DFT results

Task: estimate the BLYP+D3(BJ) result for Na2CdGeTe2Se2 in C2 (remark: doubtful: it relaxed to a cell whose proportions differ from the given one's by over 8%).
Answer: formation energy from the elements -0.64 eV per atom

Task: estimate the r2SCAN+rVV10 result for Y2Zn2Se5 in Cm.
Answer: formation energy from the elements -1.56 eV per atom

Task: estimate the PBEsol result for In5As3S3 in Pmm2.
Answer: formation energy from the elements -0.33 eV per atom

Task: estimate the r2SCAN+U result for MnSbPoO6 in Cc.
Answer: formation energy from the elements -1.59 eV per atom

Q: What does r2SCAN give for Ca2Sb2O2Se3 in C2/m?
A: The formation energy from the elements is -1.64 eV per atom.

Q: What does r2SCAN+rVV10 give for LiAg2IBr6 in P1?
A: The formation energy from the elements is -0.48 eV per atom.

Task: estimate the r2SCAN+rVV10 result for Y4CI5 in C2/m.
Answer: formation energy from the elements -1.32 eV per atom

Q: What does r2SCAN give for TiMoAs2 in P-3m1?
A: The formation energy from the elements is -0.60 eV per atom.

Task: estimate the r2SCAN+D4 result for LaBiOS2 in Pmn2_1.
Answer: formation energy from the elements -1.98 eV per atom

Task: estimate the PET-OMat-S (machine-learned potential) result for Fe2S3 in C2/m.
Answer: formation energy from the elements -0.27 eV per atom

Task: estimate the PBEsol result for Y5Al2O2 in Imma.
Answer: formation energy from the elements -1.47 eV per atom

Task: estimate the r2SCAN result for NbRuGe in Pnma.
Answer: formation energy from the elements -0.46 eV per atom